Computed values

Formula & Space group & Method & Mean atomic volume [Å³ per atom] \\
\hline
CsKPbF$_{6}$ & P312 & PBEsol+D3 & 22.9 \\